Sn2Si2CGe3 in Amm2 by PBEsol => lowest ω_opt(Γ) (< 0 if imaginary) 41.35 1/cm